Simulation summary

Cd3ZnSe4 (space group P-43m), Se on Zn's site
functional: r2SCAN+rVV10 with HSE06 band edges
remark: further charges may be stable
unpaired electrons (charge +2): 0.00
unpaired electrons (charge +1): 1
unpaired electrons (charge 0): 0.00
unpaired electrons (charge -2): 0.00

Y3NiAlS7 (space group P63)
functional: r2SCAN and HSE06
electronic permittivity: 6.32
ionic permittivity: 8.35
refractive index: 2.51
birefringence: 0.040
reflectance below the gap: 0.186
electronic polarisability: 37.3 Å³ per formula unit